We ran r2SCAN meta-GGA on Al₂PN (I4̄2d) and found that its volume per atom is 14.7 Å³ per atom.